| Compound | Space group | Method | Result |
|---|---|---|---|
| intermetallic PdPtBi | C2/m | DFT-r2SCAN | hull distance 43 meV/atom; cohesive energy (E_coh) 4.21 eV atom⁻¹; DOS at the Fermi level 0.45 per eV per atom; bare electronic specific heat coefficient γ 3.21 mJ/(mol K²); ρ_calc 13.89 g/cm3; spin-orbit-corrected formation energy per atom -0.110 eV atom⁻¹ |
| CeCm4N5 | R-3m | DFT-r2SCAN | hull distance 0.0 meV/atom; cohesive energy (E_coh) 5.90 eV atom⁻¹; DOS at the Fermi level 0.20 per eV per atom; bare electronic specific heat coefficient γ 0.58 ×10⁻⁴ k_B/K per atom; ρ_calc 12.41 g/cm3; total moment μ_tot 27.48 μB per formula unit |